Simulation summary

Ba3Fe2ZrO8 (space group P-3m1) by r2SCAN + SOC => magnetocrystalline anisotropy K -0.10 MJ/m³, E_MCA -0.072 meV per magnetic atom
ZrMnCl6 (space group R-3, #148) by r2SCAN + SOC => magnetocrystalline anisotropy K -0.049 MJ/m³, E_MCA -0.058 meV per magnetic atom